Simulation summary

r²SCAN run on rhombohedral CsGeI3 [R3m] finished: unit cell volume (hexagonal axes) = 669.8 Å³, number of atoms in the cell = 15
PET-MAD-S 1.6 (machine-learned potential) run on Heusler LiAg2Sn finished: unit cell volume (16 atoms) = 289.4 Å³, volume per atom = 18.09 Å³
r²SCAN run on hexagonal ZrGe2 [P6222] finished: unit cell volume (9 atoms) = 163.0 Å³
PET-MAD-S 1.6 (machine-learned potential) run on rhombohedral BaSrIrGa [R3m] finished: unit cell volume (hexagonal axes, 12 atoms) = 414.8 Å³
PET-OMat-S (machine-learned potential) run on tetragonal Nb3C2 [P4/mbm] finished: unit cell volume = 123.9 Å³, number of atoms in the cell = 10
r2SCAN+SOC run on trigonal MgPb3Sn2Se6 [P3m1] finished: unit cell volume = 326.0 Å³, number of atoms in the cell = 12
r2SCAN+rVV10 run on La6YI [P-6m2] finished: unit cell volume (Z = 1) = 293.0 Å³, volume per atom = 36.63 Å³
LDA run on antiperovskite Co3CuN (remark: doubtful) finished: unit cell volume = 47.65 Å³, number of atoms in the cell = 5
BLYP+D3(BJ) run on zincblende AlP [F-43m] finished: unit cell volume = 163.9 Å³, number of atoms in the cell = 8
PBEsol run on rhombohedral Zr3Si3N8 [R3] finished: unit cell volume (hexagonal axes, 42 atoms) = 489.3 Å³, volume per atom = 11.65 Å³
PBEsol run on tetragonal WPtAg [P4/nmm] finished: unit cell volume (Z = 2) = 94.06 Å³
LDA run on B6P [R-3m] finished: unit cell volume (hexagonal axes) = 355.7 Å³, number of atoms in the cell = 42, volume per atom = 8.470 Å³
PBEsol run on Cs2Li2SeTe [P4mm] finished: unit cell volume (6 atoms) = 186.0 Å³
PBE run on cubic RuSi2 [Fm-3m] finished: unit cell volume = 183.0 Å³, number of formula units Z = 4
HSE06+D3(BJ) run on orthorhombic AgHSe [Aem2] (remark: doubtful: it relaxed to a cell whose proportions differ from the given one's by over 8%) finished: unit cell volume (Z = 4) = 235.5 Å³
HSE06+D3(BJ) run on trigonal As3P [P-3m1] finished: unit cell volume (8 atoms) = 170.7 Å³
r²SCAN run on hexagonal LuHgIn [P63mc] finished: unit cell volume (Z = 2) = 143.1 Å³
MS-PBEl run on trigonal ZrTi3C2Se2 [P3m1] finished: unit cell volume = 113.8 Å³, number of atoms in the cell = 8
PBE+U run on DyCo3B4O12 [R32] finished: unit cell volume (hexagonal axes) = 553.2 Å³, number of formula units Z = 3
r²SCAN run on tetragonal Mg2NiRh5B2 [P4/mbm] finished: unit cell volume (Z = 2) = 249.0 Å³
PET-MAD-S 1.6 (machine-learned potential) run on rhombohedral Ra2AsI [R-3m] finished: unit cell volume (hexagonal axes, Z = 3) = 566.3 Å³
r²SCAN run on La4Pd3Zn [Pmm2] finished: unit cell volume (Z = 1) = 209.3 Å³, volume per atom = 26.16 Å³
PBEsol+D3(BJ) run on BaSnF4 [P4/nmm] finished: unit cell volume = 195.7 Å³, number of formula units Z = 2
r²SCAN run on orthorhombic LaInO3 [Cmcm] finished: unit cell volume = 275.8 Å³, number of formula units Z = 4